Simulation summary

Crystal, Symmetry, System, Method, Result, experiment
Co1 Ir1 Ni1 Rh1, "R3m, no. 160", -, r2SCAN, electronic density of states N(E_F) with SO coupling 0.88 per eV per atom; atomization energy per atom with SOC 5.16 eV atom⁻¹, -
LiAgRhF5, C2/c, -, r2SCAN shifted to the HSE06 gap, "RI (589 nm, ⊥ bc plane) 1.69; refractive index for 589 nm light polarised parallel to the b-axis 1.70; n_c(589 nm) 1.78", -
Cu1 Pd1 Sr2, "R3m, no. 160", -, HSE06, average volume per atom 32.9 Å3/atom, -
HfFe4Sb, F-43m, -, r2SCAN, density of states at the Fermi level 0.21 per eV per atom, -
wurtzite cadmium monosulfide, "P63mc, no. 186", biaxially strained by +1.5% in the (0001) plane, M06, calculated band gap 2.60 eV, "unstrained CdS (hexagonal, P63mc): band gap 2.42 eV"
α-bismuth sesquioxide, -, -, r2SCANh, net spin moment 0.00 Bohr magnetons per atom, -
Au1 Nb4 P2 S20, "C2/c, no. 15", -, r2SCAN+rVV10, E_f -0.67 eV atom⁻¹, -
orthorhombic ZnSb, Pbca, "(010) surface, ending in Zn over Sb, from the bulk band edges", r2SCAN, surface ionization energy 4.43 eV, -
osarsite (OsAsS), -, (100) facet, r2SCAN, surface formation energy 1.52 J/m^2, -
Cu4FeGe2S7, C2, -, r2SCAN, E_above_hull 0.0 meV atom⁻¹; atomization energy per atom 3.93 eV atom⁻¹; ρ_calc 4.40 g/cm^3, "density 4.35 g/cm³ (monoclinic, X-ray density)"
Rh3Zn2Si, Cmmm, -, r2SCAN, occupation n_4d per Rh atom 8.6; DOS-weighted average of E − E_F over occupied Rh 4d states -2.84 eV; occupation n_3d per Zn atom 10; DOS-weighted average of E − E_F over occupied Zn 3d states -7.29 eV; occupation n_3p per Si atom 2.8; DOS-weighted average of E − E_F over occupied Si 3p states -4.99 eV, -
As1 Au1 S1, "Pca21, no. 29", holes, HSE06 + SOC, thermoelectric power (TEP) at 300 K with doping of 1e+18 per cubic centimetre 550 uV/K; thermoelectric power (TEP) at 300 K with doping of 1e+19 per cubic centimetre 353 uV/K; thermoelectric power (TEP) at 300 K with doping of 1e+20 per cubic centimetre 170 uV/K; thermoelectric power (TEP) at 300 K with doping of 1e+21 per cubic centimetre 42 uV/K, -